Q: What does hybrid DFT (HSE06) give for a vanadium dopant on a Si site in non-crystalline Na–Si–O (22.2 at.% Na, 22.2 at.% Si and 55.6 at.% O) (mean over sites) (remark: this method missed its lab check; a learned potential made the glass; HSE06 spreads holes too much in silica; often inside a band)?
A: The vertical level above valence band (charge 0 to -1) is 5.26 eV and the vertical level below conduction band (charge 0 to -1) is -0.04 eV.